[r²SCAN+rVV10] triclinic TcH3C2O2Cl2 (space group P-1): pressure shift rate of the highest-frequency vibrational mode = 7.3 cm-1/GPa, −∂ln ν/∂ln V for the topmost phonon mode = 0.03, lowest mode Grüneisen parameter γi, excluding modes below 50 cm-1 = -0.01, bulk modulus (K) = 13 GPa
[DFT-r2SCAN] cubic Ta3Cr3N (space group Fd-3m): pressure shift rate of the highest-frequency vibrational mode = 3.5 cm-1/GPa, −∂ln ν/∂ln V for the topmost phonon mode = 1.48, lowest mode Grüneisen parameter γi, excluding modes below 50 cm-1 = -0.64, bulk modulus (K) = 255 GPa
[r²SCAN+U] monoclinic TiO: pressure shift rate of the highest-frequency vibrational mode = 6.7 cm-1/GPa, −∂ln ν/∂ln V for the topmost phonon mode = 2.07, lowest mode Grüneisen parameter γi, excluding modes below 50 cm-1 = -0.19, bulk modulus (K) = 178 GPa
[DFT-r2SCAN] L12 MnZn3 (space group Pm-3m): pressure shift rate of the highest-frequency vibrational mode = 4.9 cm-1/GPa, −∂ln ν/∂ln V for the topmost phonon mode = 1.98, lowest mode Grüneisen parameter γi, excluding modes below 50 cm-1 = 1.98, bulk modulus (K) = 95 GPa
[r²SCAN+rVV10] monoclinic Se2O5 (space group P21/c): pressure shift rate of the highest-frequency vibrational mode = -3.4 cm-1/GPa, −∂ln ν/∂ln V for the topmost phonon mode = -0.07, lowest mode Grüneisen parameter γi, excluding modes below 50 cm-1 = -0.21, bulk modulus (K) = 21 GPa
[DFT-r2SCAN] cubic HfOS (space group P213): pressure shift rate of the highest-frequency vibrational mode = 5.4 cm-1/GPa, −∂ln ν/∂ln V for the topmost phonon mode = 1.37, lowest mode Grüneisen parameter γi, excluding modes below 50 cm-1 = -0.05, bulk modulus (K) = 151 GPa
[r²SCAN+rVV10] MgZnTe2 (space group I-42d): pressure shift rate of the highest-frequency vibrational mode = 7.7 cm-1/GPa, −∂ln ν/∂ln V for the topmost phonon mode = 1.31, lowest mode Grüneisen parameter γi, excluding modes below 50 cm-1 = -2.0, bulk modulus (K) = 45 GPa
[DFT-r2SCAN] cubic Bi12GeO20 (space group I23): pressure shift rate of the highest-frequency vibrational mode = 6.3 cm-1/GPa, −∂ln ν/∂ln V for the topmost phonon mode = 0.56, lowest mode Grüneisen parameter γi, excluding modes below 50 cm-1 = 0.13, bulk modulus (K) = 63 GPa [measured: bulk modulus 63.3 GPa]
[r²SCAN+U] trigonal Sr3Mn2FeO9 (space group P-3m1): pressure shift rate of the highest-frequency vibrational mode = 7.8 cm-1/GPa, −∂ln ν/∂ln V for the topmost phonon mode = 1.97, bulk modulus (K) = 173 GPa
[DFT-r2SCAN] orthorhombic Sc4As3S (space group Cmmm): pressure shift rate of the highest-frequency vibrational mode = 3.8 cm-1/GPa, −∂ln ν/∂ln V for the topmost phonon mode = 1.26, lowest mode Grüneisen parameter γi, excluding modes below 50 cm-1 = 0.6, bulk modulus (K) = 94 GPa
[DFT-r2SCAN] ZrFeSi (space group Pnma): pressure shift rate of the highest-frequency vibrational mode = 4.0 cm-1/GPa, −∂ln ν/∂ln V for the topmost phonon mode = 1.55, lowest mode Grüneisen parameter γi, excluding modes below 50 cm-1 = 1.3, bulk modulus (K) = 150 GPa
[DFT-r2SCAN] MgCu2-type ZrW2: pressure shift rate of the highest-frequency vibrational mode = 2.6 cm-1/GPa, −∂ln ν/∂ln V for the topmost phonon mode = 2.27, lowest mode Grüneisen parameter γi, excluding modes below 50 cm-1 = 0.2, bulk modulus (K) = 223 GPa